First-principles data

DFT-r2SCAN gives Pt4 Zn1 (space group I4/m) a ρ of 18.77 g cm⁻³, a formation energy ΔE$_{cp}$ relative to the most competing phases of 49 meV/atom, a cohesive energy E$_c$ of 5.07 eV/atom and an electronic DOS g(E$_F$) of 1.01 per eV per atom.
DFT-r2SCAN gives Co2 Sn7 Y3 (space group Cmmm) a ρ of 7.33 g cm⁻³.
DFT-PBEsol predicts that Gd2Ir3Rh3C2 (space group R-3m) (2 + 2 superlattice) has a ρ of 14.14 g cm⁻³, an average nearest-neighbor distance of 2.246 Å, a unit cell dimension a of 5.879 Å, a lattice parameter c of 28.81 Å, a mean nearest-neighbour (NN) distance of rhodium for a coordination number of 2 of 2.063 Å and a mean nearest-neighbour (NN) distance of iridium for a coordination number of 2 of 2.096 Å.
In the lab, B (phase not stated) shows a density of 2.36 g/cm³ (fibre) and a cohesive energy of 135 kcal/mol (enthalpy of atomization). DFT-r2SCAN gives elemental boron (space group R32) (without spin polarization) a ρ of 2.40 g cm⁻³, a cohesive energy E$_c$ of 5.66 eV/atom and an electronic DOS g(E$_F$) of 0.143 per eV per atom.
r2SCAN+rVV10 predicts that As1 In3 S1 Se2 (space group Cm) has a ρ of 5.04 g cm⁻³, a formation energy ΔE$_{cp}$ relative to the most competing phases of 37 meV/atom and a cohesive energy E$_c$ of 3.35 eV/atom.
r2SCAN+rVV10 gives Ta$_2$O$_5$-MgO-HfO$_2$-ZrO$_2$ glass (36.1 mol% MgO, 15.3 mol% HfO$_2$ and 9.7 mol% ZrO$_2$, balance Ta$_2$O$_5$) (remark: a learned potential made the glass) a mass density of 7.115 g cm⁻³, a Young's modulus of elasticity of 107.281 GPa, an average cation coordination number of 5.658, an average nearest-neighbor bond length of 2.016 Å and a formation energy E$_f$ of -3.152 eV/atom.
r2SCAN+U gives Hf1 Mo1 O6 Ti1 (space group P4$_2$nm) a ρ of 6.70 g cm⁻³ and an energy of formation including the spin-orbit interaction of -3.027 eV/atom.
r2SCAN+rVV10 gives In1 Se3 (space group P1) a ρ of 5.05 g cm⁻³, a formation energy ΔE$_{cp}$ relative to the most competing phases of 63 meV/atom and a cohesive energy E$_c$ of 3.05 eV/atom.
DFT-r2SCAN gives PuMnAl2 (space group Cmcm) a ρ of 8.18 g cm⁻³, a formation energy ΔE$_{cp}$ relative to the most competing phases of 30 meV/atom, a cohesive energy E$_c$ of 3.80 eV/atom and an electronic DOS g(E$_F$) of 0.31 per eV per atom.
DFT-r2SCAN predicts that Al2 Ge2 S7 (space group Pmn2$_1$) has a ρ of 2.50 g cm⁻³, a formation energy ΔE$_{cp}$ relative to the most competing phases of 44 meV/atom and a cohesive energy E$_c$ of 3.98 eV/atom.
DFT-r2SCAN predicts that Mg2 P1 Pd6 (space group Immm) (remark: elastically unstable) has a ρ of 8.30 g cm⁻³.
r2SCAN+rVV10 gives Ag2 S2 Te1 (space group C2/m) a ρ of 6.24 g cm⁻³, a formation energy ΔE$_{cp}$ relative to the most competing phases of 112 meV/atom, a cohesive energy E$_c$ of 2.97 eV/atom and an electronic DOS g(E$_F$) of 0.19 per eV per atom.
DFT-r2SCAN predicts that Y3PSe2 (space group Immm) has a ρ of 5.35 g cm⁻³, a formation energy ΔE$_{cp}$ relative to the most competing phases of 3 meV/atom, a cohesive energy E$_c$ of 5.52 eV/atom and an electronic DOS g(E$_F$) of 0.36 per eV per atom.
DFT-r2SCAN predicts that Cs2 O12 Ti1 W3 (space group R-3m) has a ρ of 6.48 g cm⁻³, a formation energy ΔE$_{cp}$ relative to the most competing phases of -9 meV/atom and a cohesive energy E$_c$ of 6.12 eV/atom.
In experiments on BiAsO4 (phase not stated), the density is 7.14 g/cm³. r2SCAN+rVV10 predicts that bismuth orthoarsenate (space group P2$_1$/m) has a ρ of 6.67 g cm⁻³, a formation energy ΔE$_{cp}$ relative to the most competing phases of 29 meV/atom and a cohesive energy E$_c$ of 4.31 eV/atom.
B3LYP gives Ca27SnC27Se8 (space group P-6m2) a ρ of 2.88 g cm⁻³.
DFT-r2SCAN predicts that Cd1 O5 Zn4 (space group Cmc2$_1$) has a ρ of 6.16 g cm⁻³, a formation energy ΔE$_{cp}$ relative to the most competing phases of 14 meV/atom and a cohesive energy E$_c$ of 3.66 eV/atom.
DFT-r2SCAN gives Co3 Fe1 (space group Pm-3m) a ρ of 8.73 g cm⁻³, a formation energy ΔE$_{cp}$ relative to the most competing phases of 97 meV/atom, a cohesive energy E$_c$ of 4.72 eV/atom and an electronic DOS g(E$_F$) of 0.54 per eV per atom.
revTPSS predicts that Si1 Zr3 (space group I-4) has a ρ of 6.19 g cm⁻³ and an electronic DOS g(E$_F$) of 1.14 per eV per atom.
r2SCAN+rVV10 gives Zr$_{0.55}$Hf$_{0.26}$Si$_{0.19}$O$_2$ glass (remark: a learned potential made the glass) a mass density of 5.840 g cm⁻³, a Young's modulus of elasticity of 124.783 GPa, an average cation coordination number of 5.855, an average nearest-neighbor bond length of 2.056 Å and a formation energy E$_f$ of -3.524 eV/atom.
r2SCAN+rVV10 predicts that Se$_{53}$As$_{33}$S$_{14}$ glass (remark: a learned potential made the glass) has a mass density of 4.15 g cm⁻³.
DFT-r2SCAN predicts that Mg1 Ru3 Ta2 (space group P-3m1) has a ρ of 12.50 g cm⁻³, a formation energy ΔE$_{cp}$ relative to the most competing phases of -60 meV/atom, a cohesive energy E$_c$ of 6.60 eV/atom and an electronic DOS g(E$_F$) of 0.12 per eV per atom.
r2SCAN+U gives Ba2NiUO6 (space group Fm-3m) a ρ of 7.61 g cm⁻³ and a formation energy ΔE$_{cp}$ relative to the most competing phases of -11 meV/atom.
DFT-r2SCAN gives P1 Ti1 V1 (space group Pnma) a ρ of 5.34 g cm⁻³, a formation energy ΔE$_{cp}$ relative to the most competing phases of -149 meV/atom, a cohesive energy E$_c$ of 5.43 eV/atom and an electronic DOS g(E$_F$) of 0.43 per eV per atom.